{"compound": "LiBaMn3N3", "space_group": "P4/nmm", "method": "r²SCAN", "unit cell volume [Å³]": 206.6, "number of formula units Z": 2}
{"compound": "WZr3Se4Te4", "space_group": "P3m1", "method": "r2SCAN+rVV10", "volume of the conventional unit cell [Å³]": 321.6, "number of atoms in the cell": 12}
{"compound": "GaSb", "space_group": "I-4m2", "method": "PET-OMAD-S (machine-learned potential)", "cell volume [Å³]": 91.49, "number of formula units Z": 2}
{"compound": "CuAl", "space_group": "Pm-3m", "method": "GGA-PBEsol", "cell volume V (Z = 1) [Å³]": 25.74}
{"compound": "WSeO6", "space_group": "Pmma", "method": "PET-OMat-S (machine-learned potential)", "remark": "doubtful: it relaxed to a cell whose proportions differ from the given one's by over 8%", "unit cell volume (16 atoms) [Å³]": 221.0}
{"compound": "Ge3Si", "space_group": "P63mc", "method": "DFT-LDA", "volume of the conventional unit cell (8 atoms) [Å³]": 172.4, "volume per atom [Å³]": 21.55}
{"compound": "Li4MnSn2Se7", "space_group": "Cc", "method": "r²SCAN", "conventional cell volume [Å³]": 1435, "number of formula units Z": 4}
{"compound": "AgCu3O2", "space_group": "R-3m", "method": "AM05", "unit cell volume (hexagonal axes, 18 atoms) [Å³]": 247.5}
{"compound": "W4Si8N16F", "space_group": "P63/mmc", "method": "r²SCAN", "unit-cell volume (58 atoms) [Å³]": 614.8}
{"compound": "RbNaZn3O4", "space_group": "Cm", "method": "r²SCAN", "unit-cell volume [Å³]": 246.4, "number of formula units Z": 2}
{"compound": "CaGe2", "space_group": "P-3m1", "method": "GGA-PBE", "cell volume V [Å³]": 71.22, "number of atoms in the cell": 3}
{"compound": "A15 V3Ge", "method": "B3LYP", "conventional cell volume [Å³]": 109.9, "number of formula units Z": 2, "volume per atom [Å³]": 13.74}
{"compound": "CaTaN2", "space_group": "R-3m", "method": "r2SCAN+rVV10", "cell volume (hexagonal axes) [Å³]": 143.2, "number of formula units Z": 3, "volume per atom [Å³]": 11.93}
{"compound": "CuCrO2", "space_group": "C2/m", "method": "GGA-PBEsol", "unit cell volume (8 atoms) [Å³]": 83.97}
{"compound": "Ga7N3Sb3As", "space_group": "P1", "method": "PET-OMAD-S (machine-learned potential)", "cell volume V (Z = 1) [Å³]": 261.3, "volume per atom [Å³]": 18.67}
{"compound": "ordered Hg0.25Mg0.75S0.75Se0.25", "space_group": "R3m", "method": "GGA-PBEsol", "cell volume (hexagonal axes, 24 atoms) [Å³]": 578.3}